Simulation summary

DFT-PBEsol run on AlScN2 [R3m], ε = +1.6% along [1-100], all other strain components zero (remark: doubtful) finished: mean electron mass = 1.65 m_e
LDA+SOC run on cubic perovskite CsCdF3 [Pm-3m] finished: mean electron mass = 0.39 m_e
DFT-PBEsol run on Hf2SrBaO6 [Imm2], at 20 GPa finished: mean electron mass = 0.59 m_e
r²SCAN+rVV10 run on Bi2Tl3I9 [P-3m1] finished: mean electron mass = 0.28 m_e
DFT (r2SCAN) run on zinc-blende aluminum monophosphide [F-43m], +1% equibiaxial strain in (001), other strain components zero (remark: doubtful: the result may have an error that comes from the set-up or the analysis) finished: mean electron mass = 0.34 m_e
DFT (LDA) run on zinc aluminum selenide (ZnAl2Se4) [I-4] finished: mean electron mass = 0.19 m_e
RPBE+SOC run on HgMgS2 [P-4m2], uniaxial [001] strain of -2% finished: mean electron mass = 0.18 m_e
r²SCAN, without spin-orbit coupling run on ZrICl [P21/m] finished: mean electron mass = 0.90 m_e
DFT (r2SCAN) run on Cu4Mn2SiGeS8 [Pm] (remark: doubtful) finished: mean electron mass = 1.16 m_e
DFT (r2SCAN) run on Rb3CsH4 [Pm-3m] finished: mean electron mass = 0.49 m_e
DFT (r2SCAN) run on HgPSe2S [P-1] finished: mean electron mass = 0.38 m_e
DFT (r2SCAN) run on Dion–Jacobson layered perovskite rubidium calcium niobate finished: mean electron mass = 0.46 m_e